Calculations on cubic perovskite MnCsCl3 with PBEsol yield a volume of the conventional unit cell of 125.5 Å³, a number of atoms in the cell of 5 and a volume per atom of 25.10 Å³. Calculations on BaAgCuSb2 (P4/nmm) with HSE06 yield a volume of the conventional unit cell (Z = 2) of 253.2 Å³. With r2SCAN, we obtain for triclinic Al3AgCu3 (No. 1) a volume of the conventional unit cell (Z = 1) of 96.01 Å³. Calculations on Cu2Sn (P-3m1) with PBEsol+D3 yield a volume of the conventional unit cell of 88.88 Å³ and a number of formula units Z of 2. Calculations on Zn4SSeTe2 (P-42m) with PBEsol yield a volume of the conventional unit cell of 193.6 Å³ and a number of formula units Z of 1. With HSE06, we obtain for orthorhombic Sn2In (No. 69) a volume of the conventional unit cell (Z = 4) of 324.4 Å³. Calculations on tetragonal ordered BeSn0.875Ge0.125As2 (No. 82) with HSE06 yield a volume of the conventional unit cell of 1395 Å³, a number of atoms in the cell of 64 and a volume per atom of 21.80 Å³. Calculations on Ca3Ti3Cu4 (Pmmn) with r2SCAN yield a volume of the conventional unit cell of 1670 Å³, a number of formula units Z of 8 and a volume per atom of 20.88 Å³.